carbon dioxide-III [#64] by r2SCAN+D3(BJ) (remark: doubtful: two programs disagree under rVV10) → unit cell volume 167.2 Å³, number of atoms in the cell 12, volume per atom 13.93 Å³
CdCuS2 [#156] by PET-OMat-S (machine-learned potential) → cell volume (4 atoms) 86.18 Å³
SrAl2O(BO3)2 [#167] by HSE06 hybrid DFT → volume of the conventional unit cell (hexagonal axes) 1005 Å³, number of atoms in the cell 72, volume per atom 13.96 Å³
ordered FeSn0.5Ge0.5 [#166] by r2SCAN meta-GGA → unit cell volume (hexagonal axes) 209.0 Å³, number of atoms in the cell 12, volume per atom 17.42 Å³
NiCo2Ge2 [#127] by r2SCAN meta-GGA → unit cell volume (10 atoms) 119.3 Å³
WC-type TaC [P-6m2] by SCAN → unit cell volume (Z = 1) 22.72 Å³, volume per atom 11.36 Å³
full-Heusler Ru2VSi by r2SCAN meta-GGA → unit cell volume (Z = 4) 205.0 Å³
Li3Si [#221] by DFT (PBE) → volume of the unit cell 62.80 Å³, number of formula units Z 1
MgScSi6 [#123] by PET-OMat-S (machine-learned potential) → conventional cell volume 124.8 Å³, number of atoms in the cell 8, volume per atom 15.60 Å³
CaCuP [#194] by DFT (PBE) → unit cell volume 112.2 Å³, number of atoms in the cell 6, volume per atom 18.70 Å³
Hf3ZrO8 [#121] by DFT (PBEsol) → unit cell volume 263.7 Å³, number of formula units Z 2
ZnSiSbAs [#24] by vdW-DF3-opt2 → unit cell volume 394.3 Å³, number of atoms in the cell 16